First-principles data

HSE06 run on Ba5O9Pt2 (space group P321), Ba(Pt), crystallographic site 2d, x/a = 1/3, y/b = 2/3, z/c = 0.9 (remark: further charges may be stable) finished: transition level ε(0/-2) measured from the VBM = 0.87 eV, transition level ε(0/-2) measured down from the CBM = 2.80 eV
r²SCAN run on TiCoSi (space group P4/nmm), at 5 GPa finished: lowest ω_opt(Γ) (< 0 if imaginary) = 177.4 cm⁻¹
r²SCAN run on Rh2Si on Si(001) finished: energy per unit interface area = 0.459 J/m²
r²SCAN run on shandite-type Co3In2S2 finished: main component V_zz of the EFG tensor at Co = -7.58 ×10²¹ V/m², η_Q(Co) = 0.55, modulus of the cobalt nuclear quadrupole coupling e²Qq/h = 77.0 MHz, highest ν_NQR(Co) = 16.0 MHz, main component V_zz of the EFG tensor at S = -4.51 ×10²¹ V/m², η_Q(S) = 0.30